Calculated properties

[DFT-r2SCAN] Sr2MgCrN4 (Pmmn, orthorhombic): gap slope with pressure = 8.0 meV/GPa, theoretical gap slope with log volume = -0.81 eV, theoretical least direct gap slope with log volume = -0.85 eV, hydrostatic bulk modulus = 101 GPa
[DFT-r2SCAN] K2MoAs2O9 (P21/c, monoclinic): gap slope with pressure = 27.7 meV/GPa, theoretical gap slope with log volume = -0.92 eV, theoretical least direct gap slope with log volume = -0.92 eV, hydrostatic bulk modulus = 33.1 GPa
[r2SCAN+rVV10] WO2F2 (Cmcm, orthorhombic): gap slope with pressure = -26.1 meV/GPa, theoretical gap slope with log volume = 0.95 eV, theoretical least direct gap slope with log volume = 0.91 eV, hydrostatic bulk modulus = 36.2 GPa
[r2SCAN+rVV10] V2Se3 (C2/m, monoclinic): gap slope with pressure = -41.6 meV/GPa, theoretical gap slope with log volume = 1.30 eV, theoretical least direct gap slope with log volume = 0.59 eV, log moment slope with log volume = 1.22, hydrostatic bulk modulus = 31.3 GPa
[r2SCAN+U] MnIn(BF4)F2 (C2, monoclinic): gap slope with pressure = -494 meV/GPa, theoretical gap slope with log volume = 2.94 eV, theoretical least direct gap slope with log volume = -3.94 eV, log moment slope with log volume = 0.00, hydrostatic bulk modulus = 6.0 GPa
[r2SCAN+rVV10] C8H34Co4N4O18P6 (P-1, triclinic): gap slope with pressure = -8.8 meV/GPa, theoretical gap slope with log volume = 0.17 eV, theoretical least direct gap slope with log volume = 0.14 eV, log moment slope with log volume = 0.01, hydrostatic bulk modulus = 19.1 GPa
[r2SCAN+U] AgCr(SO4)2 (C2/m): gap slope with pressure = 15.5 meV/GPa, theoretical gap slope with log volume = -0.58 eV, theoretical least direct gap slope with log volume = -0.37 eV, log moment slope with log volume = 0.01, hydrostatic bulk modulus = 37.2 GPa
[DFT-r2SCAN] Mg2NbN3 (Cmc21): gap slope with pressure = -2.6 meV/GPa, theoretical gap slope with log volume = 0.30 eV, theoretical least direct gap slope with log volume = -0.65 eV, hydrostatic bulk modulus = 118 GPa